Compound	Symmetry	Theory	Remark	Carrier concentration n = p in the undoped material at 300 K [per cm³]	Carrier concentration n = p in the undoped material at 600 K [per cm³]	Carrier concentration n = p in the undoped material at 900 K [per cm³]
SnIn$_{2}$ZnSb$_{4}$	I$\bar{4}$2m, tetragonal	r2SCAN+SOC	The undoped crystal's own electrons and holes change the coefficient by 10 μV/K or more up to 10¹⁹ per cm³ at 300 K, up to 10¹⁹ at 600 K and up to 10²⁰ at 900 K, and the second set's often at heavier doping and lower temperature too. Those values, of which some even have their sign reversed, hang on the gap, and on giving electrons and holes the same relaxation time. r2SCAN usually makes a gap too narrow. HSE06 gives these bands a gap of 0.22 eV	4e+17	3.4e+18	1.1e+19